Li4LaPd2 in P42/mnm by r2SCAN → shear elastic modulus 10 GPa, Young's modulus 28 GPa
Eu2FeH6 in Fm-3m, at 300 K by r2SCAN → third-order force as a percentage of the second-order force for classical thermal displacements 20, Γ_4ph as a percentage of Γ_total for heat-carrying phonons 7, percentage of lattice thermal conductivity from wave-like tunnelling 1
C14H6K2O18Tb2 in P-1 by r2SCAN+rVV10 → single-crystal elastic constant C11 89.3 GPa, single-crystal elastic constant C12 26.3 GPa, single-crystal elastic constant C13 17.8 GPa, single-crystal elastic constant C22 57.3 GPa, single-crystal elastic constant C23 18.9 GPa, single-crystal elastic constant C33 76.2 GPa
W2MoTc in Fm-3m, (221) surface by PBEsol → vacuum work function 4.30 eV
AlInN2 (100) [wurtzite (11-20)] on Cu3TaTe4 (110) by r2SCAN+rVV10 → work of interfacial separation 0.83 J/m², minimum distance across the interface d_min 1.90 Å, dipole potential step across the interface -0.41 eV
glassy SiO2–Al2O3–Na2O (87 mol% SiO2, 8.5 mol% Al2O3, 4.5 mol% Na2O) by r2SCAN with HSE06's shift (remark: a learned potential made the glass) → computed Tauc band gap 7.075 eV, index of refraction (n) for 633 nm light 1.475
MgCd2ZnTe4 in Pmm2 by HSE06 → computed lowest direct bandgap 2.049 eV
CaLaIrCu in Amm2 by r2SCAN → distance between the nearest iridium and copper atoms 2.58 Å, distance between the nearest lanthanum and iridium atoms 2.99 Å, distance between the nearest calcium and copper atoms 3.02 Å
Na6NiO4 in Cc by r2SCAN+U → formation energy relative to the convex hull 22 meV per atom, ρ 3.03 g/cc
defect chalcopyrite HgAl2S4 by r2SCAN+rVV10 → shear elastic modulus 23 GPa, Young's modulus 60 GPa
(110) RbNdW2O8 surface in C2/c, terminated by O over 2 O, from the bulk band edges by HSE06 (remark: 4f levels left out) → surface electron affinity χ 2.97 eV
glassy O66.67Zr33.33, nickel interstitial (Ni_i), arithmetic mean over sites by HSE06 (remark: this method missed its lab check; a learned potential made the glass) → ε_vert(0→+1) − E_VBM 2.81 eV, vertical CTL (0 → +1) depth from the CBM 2.40 eV